Crystal, Symmetry, Theory, Result
Nb₂Co₃Ir, P6₃/mmc, r2SCAN meta-GGA, electric field gradient (EFG) Vzz at niobium nuclei -1.11 ×10²¹ V/m²; Nb NQCC (absolute value) 8.58 MHz; highest Nb NQR frequency 1.39 MHz; electric field gradient (EFG) Vzz at cobalt nuclei 2.18 ×10²¹ V/m²
LaMoPO, P4/nmm, r2SCAN meta-GGA, electric field gradient (EFG) Vzz at lanthanum nuclei -1.39 ×10²¹ V/m²; La-site field-gradient asymmetry parameter 0.00; La NQCC (absolute value) 6.93 MHz; highest La NQR frequency 1.48 MHz; electric field gradient (EFG) Vzz at molybdenum nuclei 1.03 ×10²¹ V/m²; Mo-site field-gradient asymmetry parameter 0.00
Nb₃WB₄, Pm, r2SCAN meta-GGA, electric field gradient (EFG) Vzz at tungsten nuclei -3.13 ×10²¹ V/m²; W-site field-gradient asymmetry parameter 0.16
V6MoRh5, P2/m, r2SCAN meta-GGA, electric field gradient (EFG) Vzz at molybdenum nuclei -2.74 ×10²¹ V/m²; Mo-site field-gradient asymmetry parameter 0.95; Mo NQCC (absolute value) 1.46 MHz; highest Mo NQR frequency 0.388 MHz
Sr2PdCmO6, P21/c, r2SCAN meta-GGA, electric field gradient (EFG) Vzz at strontium nuclei -4.31 ×10²¹ V/m²; Sr-site field-gradient asymmetry parameter 0.49; Sr NQCC (absolute value) 31.8 MHz; highest Sr NQR frequency 5.20 MHz
CaPt4P6, C2/c, r2SCAN meta-GGA, electric field gradient (EFG) Vzz at calcium nuclei -1.58 ×10²¹ V/m²; Ca-site field-gradient asymmetry parameter 0.44; Ca NQCC (absolute value) 1.56 MHz; highest Ca NQR frequency 0.327 MHz
Fr₂BrCl₇, I4/mmm, r2SCAN+rVV10, electric field gradient (EFG) Vzz at francium nuclei 0.84 ×10²¹ V/m²; Fr-site field-gradient asymmetry parameter 0.00; electric field gradient (EFG) Vzz at bromine nuclei -108 ×10²¹ V/m²; Br-site field-gradient asymmetry parameter 0.00; Br NQCC (absolute value) 803 MHz; highest Br NQR frequency 401 MHz
Zr₃GaO, Cmcm, r2SCAN meta-GGA, electric field gradient (EFG) Vzz at gallium nuclei 4.48 ×10²¹ V/m²; Ga-site field-gradient asymmetry parameter 0.90; Ga NQCC (absolute value) 18.5 MHz; highest Ga NQR frequency 10.4 MHz; electric field gradient (EFG) Vzz at oxygen nuclei 1.78 ×10²¹ V/m²; O-site field-gradient asymmetry parameter 0.31